According to r2SCAN+rVV10, PdSrSb in #194 has a net magnetic moment μ of 0.00 μ_B/atom. At the DFT (r2SCAN) level, Dy<sub>2</sub>OSe<sub>2</sub> in #62 (remark: 4f moments left out) shows a net magnetic moment μ of 0.00 μ_B/atom.